Calculated properties

compound  symmetry  method  result
Sr4LaY3Te8  R-3m  r²SCAN+rVV10  average net Bader charge per Sr atom 1.41 e; average net Bader charge per La atom 1.53 e; average net Bader charge per Y atom 1.71 e; average net Bader charge per Te atom -1.54 e
yttrium palladium phosphide (YPd<sub>6</sub>P<sub>4</sub>)  P-6m2, hexagonal  r2SCAN  Y 4d partial density of states at the Fermi level per eV per Y atom 0.30; Pd 4d partial density of states at the Fermi level per eV per Pd atom 0.27; P 3p partial density of states at the Fermi level per eV per P atom 0.36